Computed values

Crystal  Space group  Functional  Result
W3VSe4Te4  P3m1, No. 156  rev-vdW-DF2  unit-cell volume 274.3 Å³; number of formula units Z 1
InB3N4  P-43m  PET-OMat-S (machine-learned potential)  unit-cell volume (8 atoms) 65.33 Å³
Hf3C2N  I4/mmm, No. 139  DFT-PBEsol  unit-cell volume (12 atoms) 143.1 Å³; volume per atom 11.92 Å³
FeBN2  P-6m2, No. 187  DFT (LDA)  unit-cell volume (4 atoms) 40.32 Å³
CdSn4Te5  P3m1  r²SCAN+rVV10  unit-cell volume (10 atoms) 329.2 Å³
PbTi2O5  C2, No. 5  DFT-r2SCAN  unit-cell volume (48 atoms) 592.8 Å³
SrCdB8O14  Pm, No. 6  DFT-r2SCAN  unit-cell volume 395.5 Å³; number of formula units Z 2
RbLi3U4S12  Im-3, No. 204  DFT-r2SCAN  unit-cell volume 959.2 Å³; number of atoms in the cell 40
LaCoNiAs2  P4/nmm, No. 129  DFT-r2SCAN  unit-cell volume 167.6 Å³; number of formula units Z 2
BiPaSe4  P2/m, No. 10  r²SCAN+rVV10  unit-cell volume (Z = 1) 183.5 Å³; volume per atom 30.59 Å³
ZrSnS4  P3m1, No. 156  PBE+D3(BJ)  unit-cell volume (6 atoms) 133.5 Å³
KHfF5  Immm  r²SCAN+D3(BJ)-ATM  unit-cell volume (Z = 2) 277.1 Å³
Ta4NbW  P4/mmm, No. 123  PET-OMat-S (machine-learned potential)  unit-cell volume 107.1 Å³; number of atoms in the cell 6
InAl2NAs2  Imm2, No. 44  DFT (LDA)  unit-cell volume 229.4 Å³; number of formula units Z 2
potassium tritelluride  Pnma, No. 62  r²SCAN+rVV10  unit-cell volume 736.0 Å³; number of formula units Z 4; volume per atom 36.80 Å³
Ga2AlAs3  P3m1  GFN1-xTB (tight binding)  unit-cell volume 139.3 Å³; number of atoms in the cell 6